hafnium tin oxide (Hf3SnO8) (space group P2, monoclinic), (10-1)-oriented surface by r²SCAN => surface energy 2.16 J/m^2
barium iridium silicide (BaIrSi3) (space group I4mm, tetragonal), (100)-oriented surface by r²SCAN => surface energy 0.94 J/m^2